First-principles data

Compound; Space group; Theory; Magnetic moment [μB/atom]
Ra2La2Mn4O11; Cmmm; r²SCAN+U; 0.00